DFT results

With r2SCAN+SOC, we obtain for intermetallic Sc2CoZn [Cmcm, no. 63] a spin magnetization of 0.09 T. Calculations on Sc4FeAl3 [Im-3m] with r2SCAN yield a largest local moment of 2.23 μ_B, a μ_0M_s of 0.04 T, a magnitude of the spin polarisation of the Fermi-level density of states of 50 % and an energy of the lowest non-ferromagnetic order relative to the ferromagnetic state of 23 meV per magnetic atom. Calculations on intermetallic Hf2Ir2Sn [P4/mbm, no. 127] with r2SCAN yield a V_zz at the Hf nucleus of 27.0 ×10²¹ V/m², an EFG asymmetry parameter η at the Hf site of 0.40, a magnitude of e²qQ/h at the Hf site of 2204 MHz, a highest Hf NQR frequency of 464 MHz, a V_zz at the Sn nucleus of 4.85 ×10²¹ V/m² and an EFG asymmetry parameter η at the Sn site of 0.00. With r2SCAN, we obtain for LiCmP4O12 [C2/c] a formation energy per atom of -2.63 eV per atom. Calculations on MgSbSe2I [C2/m, no. 12] with r2SCAN yield a mean atomic volume of 28.4 Å³/atom. With r2SCAN, we obtain for intermetallic LaAu2Ga3 [P6/mmm, no. 191] an unscreened Drude plasma energy of 6.38 eV, a smallest principal Drude plasma energy ħω_p of 6.31 eV, a ħω of the lowest plasmon of 12.90 eV, a localised surface plasmon Q factor (−ε_1/ε_2) for 633 nm light of 0.46, an opaque-surface solar absorptance α_sol of 32 % and a T_lum (film thickness 10 nm) of 23 %. Calculations on Cs3La3US8 [R-3m] with r2SCAN+rVV10 yield a Cs 5p orbital occupancy per atom of 6.0, an occupied Cs 5p band centre relative to the VBM of -9.06 eV, a La 5d orbital occupancy per atom of 1.7, a La 4f orbital occupancy per atom of 0.2, an occupied La 4f band centre relative to the VBM of -2.15 eV and a U 6d orbital occupancy per atom of 2.3. With r2SCAN+rVV10, we obtain for bismuth scandium sulfide (BiScS2) [P2/c, no. 13] a bulk elastic modulus of 68 GPa.